Simulation summary

When Co3Pd2Si10 (No. 12) is calculated with MACE-MPA-0 (machine-learned potential), the unit cell volume (Z = 2) is 425.9 Å³ and the volume per atom is 14.20 Å³. We ran r2SCAN on TaAl2 (No. 59) and found that its unit cell volume is 100.7 Å³ and its number of formula units Z is 2. We ran PET-MAD-S 1.6 (machine-learned potential) on Sc3Al2N5 (No. 139) and found that its unit cell volume is 204.5 Å³ and its number of atoms in the cell is 20. When Cd4SnSe5 (No. 82) is calculated with MACE-MPA-0 (machine-learned potential), the unit cell volume is 641.0 Å³ and the number of atoms in the cell is 20. When RbAlBr4 (No. 14) is calculated with PBEsol, the unit cell volume (Z = 2) is 367.6 Å³ and the volume per atom is 30.63 Å³. When Sr4Ru2CoNiSi4 (Fmm2) is calculated with PBEsol, the unit cell volume is 1097 Å³, the number of atoms in the cell is 48 and the volume per atom is 22.86 Å³. When γ-copper(I) iodide is calculated with r2SCAN+D4, the unit cell volume is 215.2 Å³ and the number of formula units Z is 4. We ran PBEsol on PbF3 (No. 148) and found that its unit cell volume (hexagonal axes, 24 atoms) is 511.7 Å³ and its volume per atom is 21.32 Å³.